Computed values

crystal & space group & system & method & isochoric heat capacity at 298 K from r2SCAN harmonic lattice dynamics [J/(mol K)] & experimental value \\
\hline
AuSbAs & P2$_1$3 & - & r2SCAN+rVV10, harmonic, at constant volume & 72.3 & - \\
Li$_4$UO$_5$ & I4/m & - & r2SCAN, harmonic, at constant volume & 197 & - \\
V$_3$Te & Pm$\bar{3}$n & - & r2SCAN+rVV10, harmonic, at constant volume & 90.0 & - \\
dicobalt phosphide (Co$_2$P) & Fm$\bar{3}$m & - & r2SCAN, harmonic, at constant volume & 63.0 & Co2P (Pnma): heat capacity 64.8 J/(mol K) (298 K) \\
lead titanate (PbTiO$_3$) & P2/c & - & r2SCAN, harmonic, at constant volume & 99.0 & PbTiO3 (P4mm): heat capacity 104.4 J/(mol K) (298 K) \\
Mg$_2$Ag$_3$ & I4/mmm & - & r2SCAN+rVV10, harmonic, at constant volume & 118.5 & - \\
Sc$_2$TeS$_2$ & Immm & - & r2SCAN, harmonic, at constant volume & 114.5 & - \\
wurtz-stannite Cu$_2$MgSiS$_4$ & - & - & r2SCAN, harmonic, at constant volume & 173.6 & - \\
TeBr & C2/m & - & r2SCAN+rVV10, harmonic, at constant volume & 48.8 & - \\
cotunnite-type calcium hydride (CaH2) & - & - & r2SCAN, harmonic, at constant volume & 37.8 & heat capacity 41 J/(mol K) (single crystal, 298 K) \\
KGa$_3$ & I$\bar{4}$m2 & element: K & r2SCAN, harmonic, at constant volume & 96.0 & - \\
Zn$_4$InGaO$_7$ & P6$_3$/mmc & - & r2SCAN, harmonic, at constant volume & 255 & - \\
Hf$_2$IrN$_2$ & I4/mmm & - & r2SCAN, harmonic, at constant volume & 100.5 & - \\
Hf$_4$CdC$_3$ & P6$_3$/mmc & - & r2SCAN, harmonic, at constant volume & 160.8 & - \\
Li$_3$TeF & Pm$\bar{3}$m & - & r2SCAN, harmonic, at constant volume & 112.5 & - \\
Cu$_3$Sn & P6$_3$/mmc & - & r2SCAN, harmonic, at constant volume & 96.0 & Cu3Sn (phase not stated): heat capacity 101 J/(mol K) (298 K) \\
Pt$_6$AuZn$_5$ & Immm & - & r2SCAN, harmonic, at constant volume & 288 & - \\
TlAg$_2$GaSe$_4$ & I$\bar{4}$ & - & r2SCAN+rVV10, harmonic, at constant volume & 192.0 & - \\
Ti$_3$GaC$_2$ MAX phase & - & element: Ga & r2SCAN, harmonic, at constant volume & 112.8 & - \\
lanthanum aluminate (LaAlO$_3$) & C2/c & - & r2SCAN, harmonic, at constant volume & 92.0 & La2Al2O6 (R-3c): heat capacity 185.29 J/(mol K) (298 K) \\
ordered Hf$_{0.5}$Zr$_{1.5}$C & R$\bar{3}$m & - & r2SCAN, harmonic, at constant volume & 61.2 & - \\
Y$_5$SbTe$_4$ & I4/mmm & - & r2SCAN+rVV10, harmonic, at constant volume & 242 & - \\
ordered Ni$_2$BeGe$_{0.5}$Si$_{0.5}$ & P4/mmm & - & r2SCAN, harmonic, at constant volume & 87.2 & - \\
CsInSi$_7$Te$_{12}$ & P1 & - & r2SCAN, harmonic, at constant volume & 481 & - \\